Compound, Space group, Theory, Result
AuBe5-type Ni5U, -, DFT (r2SCAN), site moments (U) -0.81 μB
Zr5Ga2Ge, I4/mcm, DFT (r2SCAN), site moments (Ga) -0.04 μB; site moments (Ge) -0.08 μB
triclinic UCs2I4Br2, P-1, r2SCAN+U, site moments (U) 1.95 μB; site moments (Br) -0.03 μB
Mn(HF2)F3, C2/c, r2SCAN+U+rVV10, site moments (Mn) 2.39 μB
orthorhombic NiSbO4, Imma, r2SCAN+U, site moments (Ni) 1.00 μB
tetragonal FeNb4P, P4/mcc, DFT (r2SCAN), site moments (Nb) -0.08 μB; site moments (Fe) 1.83 μB
rhombohedral InVTi6, R-3m, DFT (r2SCAN), site moments (V) -2.08 μB; site moments (In) -0.08 μB
monoclinic Zr6Rb4BCl18, C2/m, r2SCAN+rVV10, site moments (B) -0.04 μB
orthorhombic MnY3O7, C2221, r2SCAN+U, site moments (Mn) 2.61 μB
orthorhombic Ni6Fe5Ge, Immm, DFT (r2SCAN), site moments (Ge) -0.03 μB
ScRu2In, P4/mmm, DFT (r2SCAN), site moments (Sc) -0.05 μB; site moments (Ru) 0.31 μB
rhombohedral VTl2RbCl6, R-3, r2SCAN+U+rVV10, site moments (V) 1.75 μB
monoclinic NpKRb2F6, P21/c, DFT (r2SCAN), site moments (Np) 3.43 μB
cubic Fe2Y2O7, Fd-3m, r2SCAN+U, site moments (Fe) 3.61 μB
monoclinic VMn3Mg2S8, C2/m, DFT (r2SCAN), site moments (V) 1.64 μB
tetragonal CuPt3Ni2, P4/mmm, DFT (r2SCAN), site moments (Ni) 1.03 μB; site moments (Cu) 0.06 μB